Simulation summary

With r2SCAN, we obtain for Co1 Fe1 (R-3m) a magnetic moment of 4.50 μB per formula unit.